Computed values

[a learned potential, in random cells that it relaxed and DFT didn't] CaZrV2O8 (space group I-4m2), pair: Ca Zr: E_ord (MLIP energies, cells relaxed with the MLIP and not DFT) = 0.0 meV per atom